Compound, Symmetry, Case, Method, Remark, Result
ordered In0.5Ga0.5N, I-42d, "silicon substitutional on gallium, in equilibrium with the phases into which the crystal would decompose", r²SCAN with HSE06 band edges, "Its formation energy is below zero at every Fermi level, so either the crystal takes up this defect in bulk, or a competing phase that would limit it isn't listed", charge-state +1 formation energy (EF at the VB maximum) -1.78 eV; charge-state 0 formation energy (EF at the VB maximum) -0.29 eV
lead hydroxyiodide, Pnma, "oxygen monovacancy, in equilibrium with the phases into which the crystal would decompose", r²SCAN with HSE06 band edges, -, charge-state +2 formation energy (EF at the VB maximum) -1.08 eV; charge-state 0 formation energy (EF at the VB maximum) 1.49 eV; charge-state -1 formation energy (EF at the VB maximum) 4.96 eV; charge-state -2 formation energy (EF at the VB maximum) 8.20 eV
tetragonal strontium tungstate, -, "lithium substitutional on strontium, in the growth that favours it most", r²SCAN with HSE06 band edges, -, charge-state +1 formation energy (EF at the VB maximum) 1.93 eV; charge-state 0 formation energy (EF at the VB maximum) 2.66 eV; charge-state -1 formation energy (EF at the VB maximum) 3.79 eV
calcium oxalate, Pmna, "sulfur substitutional on oxygen, site 4h at 0 0.47 0.18, in the growth that favours it most", r²SCAN with HSE06 band edges, -, charge-state 0 formation energy (EF at the VB maximum) 0.82 eV; charge-state -1 formation energy (EF at the VB maximum) 5.88 eV